At the DFT (r2SCAN) level, monoclinic LiSmP₄O₁₂ (space group C2/c) (remark: 4f moments left out) shows a total spin moment per formula unit of 0.00 μB.